Calculated properties

Calculations on scandium zirconium rhodium silicide (Sc2ZrRh5Si2) (P4/mbm, #127) with r2SCAN yield a CIELAB lightness L* of 74, an a* of 3, a colour coordinate b* of -1 and a chroma C* of 3.
With r2SCAN, we obtain for intermetallic AgIn (C2/m, #12) a maximum ρλ over the transport axes of 12.6 ×10⁻¹⁶ Ω m².
With r2SCAN, we obtain for hafnium niobium carbide (HfNb5C6) (C2/m, #12) a V/N of 11.4 Å3/atom.
Calculations on amorphous ZrO2 with a Cd3Mo overlayer with r2SCAN with HSE06 band edges (remark: a learned potential made the glass; doubtful) yield a p-type Schottky barrier of 4.022 eV.
With r2SCAN, we obtain for manganese cobalt antimonide (MnCoSb) (Fm-3m, #225) a modulus of rigidity of 69.0 GPa, a Young's modulus E of 168 GPa, a ν of 0.22, a theoretical density of 7.87 g cm⁻³, a K of 101 GPa and a universal anisotropy of 0.00.
With r2SCAN, we obtain for lutetium yttrium molybdenum antimonide (Lu3Y3MoSb2) (P-62m, #189) a bulk modulus K of 68 GPa.
With a model fitted to full electron-phonon transport (PBEsol, on bands fitted to HSE06's, with spin-orbit coupling), we obtain for InAlTe3 (Cc) an optimised power factor S²σ for hole doping (directional mean, model calibrated on full matrix elements) of 6.1 μW/(cm K²) and a peak directionally averaged thermoelectric power factor for electrons, predicted by a model fit to full matrix elements of 5.9 μW/(cm K²).
With r2SCAN+rVV10, we obtain for C13H11NOS (P21) a m*h,b of 4.1 m_e and a hole effective mass at 4° from the a axis of 23 m_e.
Calculations on the (10-10) surface of Hf2AlN MAX phase (P63/mmc) (13.7 Å film) with PET-OMat-S (machine-learned potential) yield a surface energy of 2.16 J/m².
With r2SCAN with HSE06 band edges, we obtain for interstitial Si in Ca2S4Si (Pnma, #62) an E_ZPL (electron capture, initial charge +1) of 2.27 eV, a reorganisation energy λ for electron capture by a centre of charge +1 of 1.17 eV, a peak photon energy emitted if electron capture by the +1 charge state is radiative of 1.10 eV and a spectral width of the emission at T = 300 K (e⁻ capture, initial q = +1) of 0.59 eV.
With r2SCAN, we obtain for B2CPd2Y (I4/mmm, #139) an averaged Y self-IFC of 83 N/m, an averaged Pd self-IFC of 201 N/m, an averaged B self-IFC of 211 N/m and an averaged C self-IFC of 356 N/m.
With r2SCAN with HSE06 band edges, we obtain for amorphous Al2O3 with a ScTi overlayer (remark: a learned potential made the glass; doubtful) a p-type Schottky barrier of 4.828 eV.
With TASK, we obtain for yttrium chromium aluminum oxide (YCr2AlO6) (R3, #146) a largest single-site spin moment (m_max) of 3.068 μB.
With PBEsol, we obtain for Mg substituting for Zn (next to 4 Sc, 3 Zn and 4 Zr) in Sc2Zr3Zn2 (R3m) (1 in 8) an energy of substitution of 0.76 eV.
With r2SCAN with HSE06 band edges, we obtain for a Li interstitial in gallium nitride (GaN) a (+/0) donor level above the valence band of 3.17 eV and a (+/0) donor level below the conduction band of 0.03 eV.
With r2SCAN, we obtain for CuO8S2Sn (P-1, #2) a bulk-to-shear modulus ratio of 2.14, a speed of longitudinal sound waves of 4.79 km/s, a transverse sound velocity of 2.57 km/s, an average speed of sound of 2.87 km/s, a Debye temperature (ΘD) of 375 K and a minimum lattice thermal conductivity of 1.1 W/(m·K).
With r2SCAN, we obtain for palladium platinum silicide (Pd5Pt4Si4) (I4/m, #87) a Pd 4d PDOS at EF (states/eV/Pd atom) of 0.17, a Pt 5d PDOS at EF (states/eV/Pt atom) of 0.17 and a Si 3p PDOS at EF (states/eV/Si atom) of 0.21.
With r2SCAN, we obtain for aluminum chromium oxide (Al2Cr3O12) (Pbcn, #60) a theoretical density of 3.46 g cm⁻³, an energy above the lowest-energy combination of other phases of 27 meV/atom and a cohesive energy per atom of 5.22 eV atom⁻¹.
With HSE06, we obtain for O on C's site next to S on C's site in C (Fd-3m) (remark: O_C–S_C(-1) has rearranged away from the named sites) a net spin magnetic moment ms at defect charge -1 of 1 μB.
Calculations on intermetallic La2Y (P-3m1, #164) with r2SCAN yield an unscreened intraband plasma energy of 3.31 eV, an unscreened plasma energy (minimum over polarisation directions) of 3.07 eV, a first (lowest) plasmon energy of 10.47 eV, a plasmonic quality factor −ε1/ε2 at 633 nm of 0.40, a solar absorptivity of the opaque material of 36 % and a visible transmittance T_vis at a film thickness of 10 nm of 20 %.
Calculations on CsCrAs2O7 (P21/c) with HSE06 yield a calculated lowest direct bandgap of 4.37 eV.
With r2SCAN, we obtain for lanthanum platinum oxide (La2PtO4) (Cmce, #64) a shortest Pt–O bond length of 2.07 Å and a shortest La–O bond length of 2.35 Å.
With HSE06, we obtain for Tl2GeBr3Cl2I (Cm) an electron band mass of 0.46 m_e.
Calculations on cesium yttrium cobalt bromide (CsYCo2Br8) (C2/m, #12) with r2SCAN+U+rVV10 yield a formation energy per atom of -1.34 eV atom⁻¹.